Crystal	Symmetry	System	Functional	Remark	Result
hexabromodisilane (SiBr3)	R-3, No. 148	-	PBEsol+D3	doubtful	electron effective mass 1.19 m₀
Li2HgPb5	Cmcm, No. 63	Hg 4f photoelectron line, reference: mercury, in space group 166	r2SCAN meta-GGA	-	BE relative to E_F 100.21 eV; core-level shift (CLS) 0.31 eV; initial-state shift 0.43 eV; screening correction to the initial-state core-level shift -0.12 eV
BiAuOS	C2/m, No. 12	electron transport	r2SCAN with spin–orbit coupling	The undoped crystal's own electrons and holes change the coefficient by 10 μV/K or more up to 10¹⁹ per cm³ at 300 K, up to 10²⁰ at 600 K and up to 10²⁰ at 900 K, and the second set's often at heavier doping and lower temperature too. Those values, of which some even have their sign reversed, hang on the overlap, and on giving electrons and holes the same relaxation time. r2SCAN can close a real gap. HSE06 gives these bands a gap of 0.03 eV	(S²σ/τ)_max at T = 300 K 1.8 ×10¹⁰ W/(m K² s); (S²σ/τ)_max at T = 600 K 7.4 ×10¹⁰ W/(m K² s); (S²σ/τ)_max at T = 900 K 17 ×10¹⁰ W/(m K² s)
SrZnPuO5	C2/c, No. 15	-	r2SCAN+U	-	electric field gradient V_zz at Sr 12.3 ×10²¹ V/m²; asymmetry parameter of the electric field gradient at Sr 0.24; absolute value of eQV_zz/h at the strontium nucleus 91.0 MHz; frequency of the uppermost Sr NQR line 15.1 MHz; electric field gradient V_zz at Zn 4.94 ×10²¹ V/m²; asymmetry parameter of the electric field gradient at Zn 0.63